Calculated properties

| crystal | symmetry | method | Weiss temperature [K] |
|---|---|---|---|
| NiRhRuO6 | P-31c | DFT-r2SCAN | -121 |